DFT results

Compound	Space group	System	Theory	Remark	Formation energy with Fermi level in mid gap [eV]
tetragonal BiOCl	P4/nmm	O on Cl's site, in the growth that favours it most	r2SCAN+rVV10 with HSE06 band edges	-	1.05
antifluorite K2Te	-	interstitial Te (Te_i), growth conditions giving the lowest defect formation energy	r2SCAN+rVV10 with HSE06 band edges	further charges may be stable	1.28
hexagonal AgCuGa2O4	P-6m2	Ag monovacancy (V_Ag), growth conditions giving the lowest defect formation energy	r2SCAN with HSE06 band edges	further charges may be stable	0.57
orthorhombic BaNiO2	Cmcm	Ba monovacancy (V_Ba), growth conditions giving the lowest defect formation energy	r2SCAN with HSE06 band edges	further charges may be stable	0.40
Cs2C2O4	P21/c	C vacancy, site 4e at 0.33 0.61 0.67, in the growth that favours it most	r2SCAN with HSE06 band edges	further charges may be stable	2.78
monoclinic Se2O5	P2_1/c	O monovacancy (V_O), position 4e, fractional coordinates 0.21, 0.61, 0.88, with the crystal's decomposition phases as atomic reservoirs	r2SCAN+rVV10 with HSE06 band edges	From another starting structure this defect rearranged the whole cell, so a lower form exists, its energies are upper limits, and its levels may be wrong	0.10
CdZnTe2	Cm	Al on Zn's site, site 2a at 0.75 0 0.42, in the growth that favours it most	r2SCAN+rVV10 with HSE06 band edges	-	0.08
BaPdTeO6	P312	Ho on Pd's site, in equilibrium with the phases into which the crystal would decompose	r2SCAN with HSE06 band edges	further charges may be stable	1.58
tetragonal Al2CS	P-4m2	F-on-S substitution (F_S), growth conditions giving the lowest defect formation energy	r2SCAN with HSE06 band edges	-	0.42
orthorhombic-I ZrO2	Pbca	N-on-O substitution (N_O), Wyckoff position 8c at (0.0, 0.02, 0.74), growth conditions giving the defect its lowest formation energy	r2SCAN with HSE06 band edges	further charges may be stable	1.38
orthorhombic Ca2Si	-	interstitial Si (Si_i), growth conditions giving the lowest defect formation energy	r2SCAN with HSE06 band edges	-	2.06
monoclinic Cu2SnS3	-	N-on-S substitution (N_S), 4a (0.37, 0.09, 0.12), allowed μ_i giving the lowest defect ΔH_f	r2SCAN with HSE06 band edges	further charges may be stable	2.16